ZnSO4 (space group F-43m, cubic) by HSE06 hybrid DFT → cell volume (24 atoms) 475.0 Å³
SrAg2As2 (space group P4/nmm) by PET-OMat-S (machine-learned potential) → cell volume 227.4 Å³, number of atoms in the cell 10, volume per atom 22.74 Å³
TiAlGdO5 (space group P-1, triclinic) by r2SCAN+U → cell volume 187.8 Å³, number of formula units Z 2, volume per atom 11.74 Å³
CdP4 (space group P21/c, monoclinic) by r2SCAN+rVV10 → cell volume 204.0 Å³, number of formula units Z 2, volume per atom 20.40 Å³
Cu3SeS (space group P63mc, hexagonal) by r2SCAN meta-GGA → cell volume (10 atoms) 168.9 Å³, volume per atom 16.89 Å³
TcK2Cl6 (space group Fm-3m, cubic) by r2SCAN meta-GGA → cell volume (36 atoms) 956.2 Å³
Pd5CoVMg (space group P4/mmm, tetragonal) by r2SCAN meta-GGA → cell volume 230.4 Å³, number of atoms in the cell 16
VTiSiGe (space group Pmm2, orthorhombic) by r2SCAN meta-GGA (remark: doubtful: it relaxed to a cell whose proportions differ from the given one's by over 8%) → cell volume (Z = 2) 115.5 Å³
ZrRe4N8 (space group P63/mmc) by r2SCAN meta-GGA → cell volume 299.3 Å³, number of atoms in the cell 26
2H-SnS2 by DFT-LDA → cell volume 64.81 Å³, number of atoms in the cell 3
β-GaN by DFT-LDA → cell volume (Z = 4) 92.04 Å³
Cs2NiSb2 (space group Cmmm) by r2SCAN+rVV10 → cell volume (10 atoms) 360.5 Å³
Tl3Br2I (space group P-6m2, hexagonal) by SevenNet-0 (machine-learned potential) → cell volume (6 atoms) 246.2 Å³
BiYNa2O4 (space group P2/m, monoclinic) by r2SCAN meta-GGA → cell volume 115.3 Å³, number of formula units Z 1
SnMg4Sr4Sb3 (space group Pm, monoclinic) by r2SCAN meta-GGA → cell volume (Z = 1) 359.1 Å³, volume per atom 29.93 Å³
Cr (space group Pm-3n, cubic) by SevenNet-l3i5 (machine-learned potential) → cell volume (8 atoms) 94.05 Å³
Al6PbP6Te2S24 (space group P1, triclinic) by r2SCAN+rVV10 → cell volume 1000 Å³, number of atoms in the cell 39, volume per atom 25.65 Å³
C16H20Cu2MgN2O22 (space group P-1, triclinic) by r2SCAN+rVV10 → cell volume 565.7 Å³, number of atoms in the cell 63
C10H4ClMnO4S (space group P-1, triclinic) by r2SCAN+rVV10 → cell volume 537.2 Å³, number of formula units Z 2
IrNa4O4 (space group I4/m, tetragonal) by SevenNet-l3i5 (machine-learned potential) → cell volume 253.7 Å³, number of formula units Z 2
Fe2Co3Pd4 (space group C2/m) by DFT (PBEsol) → cell volume 228.4 Å³, number of atoms in the cell 18
PdK2As2 (space group Cmcm, orthorhombic) by r2SCAN+rVV10 → cell volume (20 atoms) 548.2 Å³
BiLi2Cs4Sb (space group P-6m2, hexagonal) by r2SCAN+rVV10 → cell volume 339.4 Å³, number of atoms in the cell 8
Na2LiUO4 (space group I4/mmm) by r2SCAN+U → cell volume (16 atoms) 207.5 Å³
SiP2O7 (space group P21/c, monoclinic) by r2SCAN meta-GGA → cell volume 188.4 Å³, number of atoms in the cell 20, volume per atom 9.420 Å³
In3GaN4 (space group P3m1) by GFN1-xTB (tight binding) → cell volume (8 atoms) 129.0 Å³, volume per atom 16.13 Å³
PdRuCo2Si8 (space group Pmm2, orthorhombic) by r2SCAN meta-GGA → cell volume (12 atoms) 165.9 Å³
Ga2Al2N3P (space group Cm, monoclinic) by DFT-LDA → cell volume 202.3 Å³, number of atoms in the cell 16
Ga4Co3Fe (space group Im-3m, cubic) by r2SCAN meta-GGA → cell volume (16 atoms) 190.9 Å³
NiAs-type VP (space group P63/mmc, hexagonal) by r2SCAN meta-GGA → cell volume 53.13 Å³, number of atoms in the cell 4
Pd3BaSi2 (space group P6/mmm, hexagonal) by r2SCAN meta-GGA → cell volume (6 atoms) 112.8 Å³
C13H6S12 (space group P-1, triclinic) by r2SCAN+D4 → cell volume (62 atoms) 941.0 Å³